First-principles data

orthorhombic BeBrCl in Ima2, SL with (m, n) = (1, 1) by PBE+D3(BJ) => mean distance from Cl to its 2 nearest neighbours 2.026 Å